Ba8Ag2Sn in P1 / r2SCAN / nearest-neighbour bond length d(Ba–Ag): 3.34 angstrom / nearest-neighbour bond length d(Ba–Sn): 3.46 angstrom
Pb₃Eu₅ in I4/mcm, no. 140, (110) face, 2 Eu termination above Pb / r2SCAN / workfunction: 2.87 eV
BiSrS₂F in P4/nmm, no. 129 / r2SCAN+rVV10 / energy above the convex hull: 0.0 meV per atom / crystal binding energy relative to isolated atoms: 4.33 eV atom⁻¹ / density: 5.58 g cm⁻³ / ΔHf (incl. SOC): -1.969 eV atom⁻¹
Zn₈P₁₂ON₂₄ in P-43m, no. 215 / r2SCAN / density: 4.01 g cm⁻³ / decomposition energy ΔEd (compound minus competing phases): 27 meV per atom / crystal binding energy relative to isolated atoms: 4.37 eV atom⁻¹
Ag6AuSn in P-6m2 / r2SCAN / CIELAB lightness L*: 90 / redness (a*): -1 / CIE 1976 b* coordinate: 5 / C*: 5
C4H11NO3S in P21/c / HSE06 / calculated bandgap: 7.51 eV
C15H17NO2S in P21 / r2SCAN+rVV10 / average volume per atom: 9.1 Å3/atom
SnFeMnTa in F-43m, no. 216 / HISS / calculated lowest direct bandgap: 2.818 eV
ZrFeCoSi2 in I-4m2 / r2SCAN / ⟨V_Bader⟩(Zr): 13.5 Å³ / ⟨V_Bader⟩(Fe): 13.0 Å³ / ⟨V_Bader⟩(Co): 13.2 Å³ / ⟨V_Bader⟩(Si): 13.7 Å³
rutile platinic oxide, (110) face / r2SCAN / surface formation energy: 1.28 J m⁻²
Al2SiO5 in Pnnm, self-trapped electron / r2SCAN (remark: no self-trapped carrier was found) / EST: 0.00 eV
Rb₂PuB₂O₆ in R-3m, no. 166 / r2SCAN+U / number of electrons in occupied 2p states per B atom: 1.0 / boron 2p band centre (filled states only, valence band top at zero): -4.75 eV / number of electrons in occupied 2p states per O atom: 4.9 / oxygen 2p band centre (filled states only, valence band top at zero): -3.14 eV
melt-quenched amorphous C-Si-H (31 at.% Si and 9 at.% H, balance C, 2.423 g/cm3) / r2SCAN+rVV10 (remark: a learned potential made the glass; this method failed its lab check; its conductivities tend to be low) / harmonic Allen-Feldman heat conductivity at 300 K: 1.01 W/m-K / 300 K thermal diffusivity: 0.534 mm²/s
AgY₃Ca₃S₈ in R-3m, no. 166 / r2SCAN / nearest-neighbour bond length d(Y–S): 2.74 angstrom / nearest-neighbour bond length d(Ag–S): 2.81 angstrom / nearest-neighbour bond length d(Ca–S): 2.82 angstrom
NiPt₂Ta in Pmmn, no. 59 / r2SCAN / Debye temperature (elastic): 322.3 K
wurtzite GaN in P63mc, Cu on Ga's site / r2SCAN with HSE06 band edges / acceptor level (−/0) above Ev: 1.51 eV / acceptor level (−/0) below Ec: 1.68 eV / double acceptor level (2−/−) above Ev: 2.78 eV / double acceptor level (2−/−) below Ec: 0.41 eV
SmPoCl in P4/nmm, no. 129 / r2SCAN+rVV10 / electron density-of-states effective mass: 0.45 m_e / CB effective density of states at 300 K: 7.5e+18 cm^-3 / energy separation between the two lowest conduction bands: 0.88 eV / hole mass: 0.37 m_e / hole DOS effective mass: 0.88 m_e / Nv at 300 K: 2.1e+19 cm^-3
C₁₆H₁₂CdCl₂N₄O₂ in C2/c, no. 15 / r2SCAN+rVV10 / cadmium electric field gradient (Vzz): 1.32 ×10²¹ V/m² / η of the EFG at Cd: 0.54 / oxygen electric field gradient (Vzz): -13.5 ×10²¹ V/m² / η of the EFG at O: 0.48 / size of the O NMR quadrupolar coupling CQ: 8.34 MHz / highest O NQR frequency: 2.40 MHz
UTiO5 in C2/c / r2SCAN / ⟨V_Bader⟩(U): 14.0 Å³ / ⟨V_Bader⟩(Ti): 6.9 Å³ / ⟨V_Bader⟩(O): 14.0 Å³
GaBi₂O₅ in Cmc2₁, no. 36 / r2SCAN+rVV10 / total magnetic moment per atom: 0.12 μB/atom
eta-TiNi3 in P63/mmc / PBE+D3 / modulus of elasticity in shear (isotropic): 111 GPa / E (polycrystalline average): 283 GPa / isotropic Poisson's ratio: 0.278 / single-crystal elastic constant C11: 373 GPa / single-crystal elastic constant C12: 144 GPa / single-crystal elastic constant C13: 118 GPa
BaRuAs₂O₈ in P-3, no. 147 / r2SCAN / mean on-site interatomic force constant (IFC) for Ba: 56 N/m / mean on-site interatomic force constant (IFC) for Ru: 560 N/m / mean on-site interatomic force constant (IFC) for As: 721 N/m / mean on-site interatomic force constant (IFC) for O: 252 N/m
SrCaMnS3 in Pnma / r2SCAN / strontium electric field gradient (Vzz): -2.18 ×10²¹ V/m² / η of the EFG at Sr: 0.46 / size of the Sr NMR quadrupolar coupling CQ: 16.1 MHz / highest Sr NQR frequency: 2.63 MHz / calcium electric field gradient (Vzz): 1.90 ×10²¹ V/m² / η of the EFG at Ca: 0.59
In₂Pd₈P in Immm, no. 71 / r2SCAN / number of electrons in occupied 3p states per P atom: 3.4 / band center ε_3p − EF of occupied P states: -5.17 eV